Calculated properties

Formula	Symmetry	Theory	Remark	Result
Sc4AsS3	I4/mmm	r2SCAN meta-GGA	-	unit cell volume (16 atoms) 296.1 Å³; volume per atom 18.50 Å³
MoS₄Ta	Pmma	rVV10	-	unit cell volume 232.0 Å³; number of atoms in the cell 12
Al₃As₅Ga₂	Imm2	PET-MAD-S 1.6 (machine-learned potential)	-	unit cell volume 457.8 Å³; number of formula units Z 2; volume per atom 22.89 Å³
Cs2NaBiF6	Fm-3m	CHGNet 0.3.0 (machine-learned potential)	-	unit cell volume 808.6 Å³; number of formula units Z 4; volume per atom 20.22 Å³
CsCl-type HfRh	-	revPBE	-	unit cell volume 35.64 Å³; number of atoms in the cell 2
lonsdaleite germanium	-	Tersoff (force field)	-	unit cell volume (4 atoms) 90.50 Å³; volume per atom 22.63 Å³
Cl₂CuK	I4̄2d	rev-vdW-DF2	doubtful: it relaxed to a cell whose proportions differ from the given one's by over 8%	unit cell volume (16 atoms) 383.0 Å³
AuLu₈Na₇S₁₆	C2	r2SCAN meta-GGA	-	unit cell volume 1407 Å³; number of formula units Z 2
AuRh₂Y₃	P4/mmm	r2SCAN meta-GGA	-	unit cell volume (6 atoms) 126.0 Å³
CdPbS₂	R3m	PET-OMat-S (machine-learned potential)	-	unit cell volume (hexagonal axes, Z = 6) 734.8 Å³
epsilon-indium sulfide	-	DFT-LDA	-	unit cell volume (hexagonal axes) 644.0 Å³; number of formula units Z 6
GeO₄Sn₂Zn	Pm	r²SCAN+rVV10	-	unit cell volume (Z = 1) 129.0 Å³
BaMgO₃Sr	Imm2	CHGNet 0.3.0 (machine-learned potential)	-	unit cell volume 202.6 Å³; number of formula units Z 2
Li2FeF4	Pbam	r²SCAN+U	-	unit cell volume (Z = 2) 149.8 Å³
F₆HgTaTl	F4̄3m	r2SCAN meta-GGA	-	unit cell volume 867.2 Å³; number of formula units Z 4
Hf₃In	P6₃/mmc	LAK	-	unit cell volume 181.6 Å³; number of formula units Z 2